With r²SCAN, we obtain for strontium gold tin antimonide (Sr2Au4Sn3Sb) (P-4m2) a principal component of the electric field gradient at the strontium site of 1.26 ×10²¹ V/m², a Sr quadrupolar asymmetry parameter η_Q of 0.42, a magnitude of e²qQ/h at the Sr site of 9.30 MHz, a highest ν_NQR(Sr) of 1.53 MHz, a principal component of the electric field gradient at the antimony site of -12.6 ×10²¹ V/m² and a Sb quadrupolar asymmetry parameter η_Q of 0.00.